Simulation summary

SrAgAs (P-62m), at 300 K; r²SCAN (remark: metallic, and in good metals electrons carry most of the heat; the lattice part leaves out scattering by electrons, so may be too high); phonon thermal conductivity along the a axis: 0.79 W/mK; b-axis lattice thermal conductivity: 0.79 W/mK; lattice part of the thermal conductivity along c: 1.2 W/mK
orthorhombic ZnGd2BaO5 (#62), at 300 K; r²SCAN; phonon thermal conductivity along the a axis: 2.5 W/mK; b-axis lattice thermal conductivity: 3.5 W/mK; lattice part of the thermal conductivity along c: 2.8 W/mK
orthorhombic SnRhAgS4 (#74), at 300 K; r²SCAN; phonon thermal conductivity along the a axis: 4.7 W/mK; b-axis lattice thermal conductivity: 4.6 W/mK; lattice part of the thermal conductivity along c: 4.2 W/mK
orthorhombic Ac2NI2Cl (#72), at 300 K; r2SCAN+rVV10; phonon thermal conductivity along the a axis: 1.1 W/mK; b-axis lattice thermal conductivity: 0.68 W/mK; lattice part of the thermal conductivity along c: 2.8 W/mK
monoclinic MnCrP2O8 (#11), at 600 K; r2SCAN+U; phonon thermal conductivity along the a axis: 4.9 W/mK; b-axis lattice thermal conductivity: 5.0 W/mK; lattice part of the thermal conductivity along c: 5.0 W/mK
monoclinic PdP2O7 (#14), at 600 K; r²SCAN; phonon thermal conductivity along the a axis: 3.1 W/mK; b-axis lattice thermal conductivity: 2.9 W/mK; lattice part of the thermal conductivity along c: 4.1 W/mK
tetragonal Be2Ho2SiO7 (#113), at 300 K; r²SCAN; phononic part of the thermal conductivity: 7.3 W/mK; κ_L (isotopically pure): 7.4 W/mK; phonon thermal conductivity for a grain size of 100 nm: 4.0 W/mK; lattice thermal diffusivity (D_lat): 2.8 mm²/s; heat capacity at constant volume (C_v): 2.60 MJ/(m³ K); heat-capacity-weighted anharmonic linewidth (% of frequency): 1.7
hexagonal molybdenum tribromide (#193), at 600 K; r2SCAN+U+rVV10; phonon thermal conductivity along the a axis: 0.27 W/mK; b-axis lattice thermal conductivity: 0.27 W/mK; lattice part of the thermal conductivity along c: 4.4 W/mK
trigonal PdGeF6 (#163), at 300 K; r²SCAN; phononic part of the thermal conductivity: 6.4 W/mK; κ_L (isotopically pure): 6.4 W/mK; phonon thermal conductivity for a grain size of 100 nm: 4.0 W/mK; lattice thermal diffusivity (D_lat): 2.3 mm²/s; heat capacity at constant volume (C_v): 2.77 MJ/(m³ K); heat-capacity-weighted anharmonic linewidth (% of frequency): 2.2
double perovskite FeCoLa2O6 (#148), at 300 K; r2SCAN+U; phonon thermal conductivity along the a axis: 3.1 W/mK; b-axis lattice thermal conductivity: 3.1 W/mK; lattice part of the thermal conductivity along c: 3.6 W/mK
rhombohedral ordered Ga1.5Al0.5O3 (#148), at 300 K; r²SCAN; phononic part of the thermal conductivity: 13 W/mK; κ_L (isotopically pure): 13 W/mK; phonon thermal conductivity for a grain size of 100 nm: 7.0 W/mK; lattice thermal diffusivity (D_lat): 4.0 mm²/s; heat capacity at constant volume (C_v): 3.17 MJ/(m³ K); heat-capacity-weighted anharmonic linewidth (% of frequency): 1.6
SrTaAsO6 (P312), at 300 K; r²SCAN; phononic part of the thermal conductivity: 5.2 W/mK; κ_L (isotopically pure): 5.2 W/mK; phonon thermal conductivity for a grain size of 100 nm: 3.7 W/mK; lattice thermal diffusivity (D_lat): 2.3 mm²/s; heat capacity at constant volume (C_v): 2.26 MJ/(m³ K); heat-capacity-weighted anharmonic linewidth (% of frequency): 1.9
NaTa3O8 (Ibam), at 300 K; r²SCAN; phononic part of the thermal conductivity: 3.1 W/mK; κ_L (isotopically pure): 3.1 W/mK; phonon thermal conductivity for a grain size of 100 nm: 2.7 W/mK; lattice thermal diffusivity (D_lat): 1.1 mm²/s; heat capacity at constant volume (C_v): 2.81 MJ/(m³ K); heat-capacity-weighted anharmonic linewidth (% of frequency): 3.7
tetragonal Au2Sr4BaO8 (#139), at 600 K; r²SCAN; phononic part of the thermal conductivity: 2.2 W/mK; κ_L (isotopically pure): 2.2 W/mK; phonon thermal conductivity for a grain size of 100 nm: 1.9 W/mK; lattice thermal diffusivity (D_lat): 0.85 mm²/s; heat capacity at constant volume (C_v): 2.54 MJ/(m³ K); heat-capacity-weighted anharmonic linewidth (% of frequency): 6.2
spinel cadmium ferrite (#227), at 600 K; r2SCAN+U; phononic part of the thermal conductivity: 4.9 W/mK; κ_L (isotopically pure): 4.9 W/mK; phonon thermal conductivity for a grain size of 100 nm: 3.5 W/mK; lattice thermal diffusivity (D_lat): 1.5 mm²/s; heat capacity at constant volume (C_v): 3.27 MJ/(m³ K); heat-capacity-weighted anharmonic linewidth (% of frequency): 5.8
SrLu2O4 (Cmcm), at 300 K; r²SCAN; phononic part of the thermal conductivity: 8.9 W/mK; κ_L (isotopically pure): 8.9 W/mK; phonon thermal conductivity for a grain size of 100 nm: 6.1 W/mK; lattice thermal diffusivity (D_lat): 3.6 mm²/s; heat capacity at constant volume (C_v): 2.46 MJ/(m³ K); heat-capacity-weighted anharmonic linewidth (% of frequency): 1.9
orthorhombic CrLaSe3 (#62), at 600 K; r²SCAN; phonon thermal conductivity along the a axis: 1.2 W/mK; b-axis lattice thermal conductivity: 2.4 W/mK; lattice part of the thermal conductivity along c: 1.2 W/mK
LiBeN (P21/c), at 300 K; r²SCAN; phonon thermal conductivity along the a axis: 16 W/mK; b-axis lattice thermal conductivity: 15 W/mK; lattice part of the thermal conductivity along c: 26 W/mK
tetragonal ordered Ba0.5Sr0.5ZnF4 (#82), at 300 K; r²SCAN; phononic part of the thermal conductivity: 1.2 W/mK; κ_L (isotopically pure): 1.2 W/mK; phonon thermal conductivity for a grain size of 100 nm: 1.1 W/mK; lattice thermal diffusivity (D_lat): 0.51 mm²/s; heat capacity at constant volume (C_v): 2.38 MJ/(m³ K); heat-capacity-weighted anharmonic linewidth (% of frequency): 7.8
orthorhombic AlSrB3O7 (#67), at 600 K; r²SCAN; phononic part of the thermal conductivity: 6.3 W/mK; κ_L (isotopically pure): 6.3 W/mK; phonon thermal conductivity for a grain size of 100 nm: 5.1 W/mK; lattice thermal diffusivity (D_lat): 1.6 mm²/s; heat capacity at constant volume (C_v): 3.89 MJ/(m³ K); heat-capacity-weighted anharmonic linewidth (% of frequency): 2.6
tetragonal SnCdCuAgSe4 (#82), at 300 K; r2SCAN+rVV10; phonon thermal conductivity along the a axis: 1.3 W/mK; b-axis lattice thermal conductivity: 1.3 W/mK; lattice part of the thermal conductivity along c: 1.2 W/mK
monoclinic RbSbO2 (#15), at 300 K; r²SCAN; phononic part of the thermal conductivity: 1.7 W/mK; κ_L (isotopically pure): 1.7 W/mK; phonon thermal conductivity for a grain size of 100 nm: 1.4 W/mK; lattice thermal diffusivity (D_lat): 1.0 mm²/s; heat capacity at constant volume (C_v): 1.67 MJ/(m³ K); heat-capacity-weighted anharmonic linewidth (% of frequency): 4.2
triclinic BiMnO5P (#2), at 600 K; r2SCAN+U; phononic part of the thermal conductivity: 1.6 W/mK; κ_L (isotopically pure): 1.6 W/mK; phonon thermal conductivity for a grain size of 100 nm: 1.4 W/mK; lattice thermal diffusivity (D_lat): 0.57 mm²/s; heat capacity at constant volume (C_v): 2.82 MJ/(m³ K); heat-capacity-weighted anharmonic linewidth (% of frequency): 5.8
monoclinic Mn2P2S7 (#5), at 600 K; r²SCAN; phononic part of the thermal conductivity: 1.1 W/mK; κ_L (isotopically pure): 1.1 W/mK; phonon thermal conductivity for a grain size of 100 nm: 0.91 W/mK; lattice thermal diffusivity (D_lat): 0.63 mm²/s; heat capacity at constant volume (C_v): 1.74 MJ/(m³ K); heat-capacity-weighted anharmonic linewidth (% of frequency): 5.2
hexagonal diamond Si (P63/mmc), at 300 K; r²SCAN; phononic part of the thermal conductivity: 120 W/mK; κ_L (isotopically pure): 130 W/mK; phonon thermal conductivity for a grain size of 100 nm: 39 W/mK; lattice thermal diffusivity (D_lat): 77 mm²/s; heat capacity at constant volume (C_v): 1.63 MJ/(m³ K); heat-capacity-weighted anharmonic linewidth (% of frequency): 0.30 [measured: Si (diamond, Fd-3m): thermal conductivity = 1.57 W/(cm K)]
monoclinic Al4GeO8 (#12), at 300 K; r²SCAN; phonon thermal conductivity along the a axis: 16 W/mK; b-axis lattice thermal conductivity: 41 W/mK; lattice part of the thermal conductivity along c: 20 W/mK
tetragonal HfP4S12 (#88), at 300 K; r²SCAN; phononic part of the thermal conductivity: 0.63 W/mK; κ_L (isotopically pure): 0.63 W/mK; phonon thermal conductivity for a grain size of 100 nm: 0.57 W/mK; lattice thermal diffusivity (D_lat): 0.43 mm²/s; heat capacity at constant volume (C_v): 1.47 MJ/(m³ K); heat-capacity-weighted anharmonic linewidth (% of frequency): 3.4
triclinic SrMgNiP2O8 (#2), at 300 K; r2SCAN+U; phononic part of the thermal conductivity: 2.7 W/mK; κ_L (isotopically pure): 2.7 W/mK; phonon thermal conductivity for a grain size of 100 nm: 2.1 W/mK; lattice thermal diffusivity (D_lat): 1.1 mm²/s; heat capacity at constant volume (C_v): 2.39 MJ/(m³ K); heat-capacity-weighted anharmonic linewidth (% of frequency): 2.8
rhombohedral Mg2CaTeO6 (#146), at 600 K; r²SCAN; phonon thermal conductivity along the a axis: 3.7 W/mK; b-axis lattice thermal conductivity: 3.7 W/mK; lattice part of the thermal conductivity along c: 3.1 W/mK